DFT results

## Gd2Sc2BI5 (space group C2/m)
r2SCAN+rVV10 results
CB effective mass m_n* within the layers: 1.5 m0
m*_DOS (electrons): 4.0 m0
electron effective density of states (Nc) at room temperature: 2e+20 cm⁻³
ΔE to next CB (same spin): 0.02 eV
hole mass: 1.2 m0
in-plane hole effective mass: 0.83 m0

## Zr2Br3Cl (space group Pmn2_1)
r2SCAN+rVV10 results
CB effective mass m_n* within the layers: 0.68 m0
m*_DOS (electrons): 6.3 m0
electron effective density of states (Nc) at room temperature: 4e+20 cm⁻³
energy separation to the next conduction band: 0.00 eV
hole mass: 1.1 m0
in-plane hole effective mass: 1.0 m0

## aluminum oxychloride (space group Pca2_1)
r2SCAN+rVV10 results
CB effective mass m_n* within the layers: 0.46 m0
m*_DOS (electrons): 0.50 m0
electron effective density of states (Nc) at room temperature: 8.8e+18 cm⁻³
energy separation to the next conduction band: 2.65 eV
hole mass: 2.4 m0
in-plane hole effective mass: 1.8 m0

## C20H18CdN2O10 (space group P-1)
r2SCAN+rVV10 results
CB effective mass m_n* within the layers: 7.1 m0
m*_DOS (electrons): 4.9 m0
electron effective density of states (Nc) at room temperature: 2.7e+20 cm⁻³
energy separation to the next conduction band: 0.29 eV
hole mass: 4.4 m0
in-plane hole effective mass: 3.0 m0

## C26H22N4O10Zn2 (space group P-1)
r2SCAN+rVV10 results
CB effective mass m_n* within the layers: 18 m0
m*_DOS (electrons): 8.1 m0
electron effective density of states (Nc) at room temperature: 5.8e+20 cm⁻³
energy separation to the next conduction band: 0.01 eV
hole mass: 11 m0
in-plane hole effective mass: 13 m0

## MgCoCl4 (space group P2/m)
r2SCAN+U+rVV10 results
CB effective mass m_n* within the layers: 33 m0
m*_DOS (electrons): 19 m0
electron effective density of states (Nc) at room temperature: 2.1e+21 cm⁻³
ΔE to next CB (same spin): 0.61 eV
hole mass: 1.8 m0
in-plane hole effective mass: 1.3 m0

## LiMoBr6 (space group C2/m)
r2SCAN+U+rVV10 results
CB effective mass m_n* within the layers: 0.76 m0
m*_DOS (electrons): 1.7 m0
electron effective density of states (Nc) at room temperature: 5.5e+19 cm⁻³
ΔE to next CB (same spin): 0.32 eV
energy separation to the opposite-spin conduction band minimum: 1.55 eV
hole mass: 2.8 m0

## cadmium phosphorus triselenide (space group C2/m)
r2SCAN+rVV10 results
CB effective mass m_n* within the layers: 0.17 m0
m*_DOS (electrons): 0.26 m0
electron effective density of states (Nc) at room temperature: 3.3e+18 cm⁻³
energy separation to the next conduction band: 0.87 eV
hole mass: 0.76 m0
in-plane hole effective mass: 0.55 m0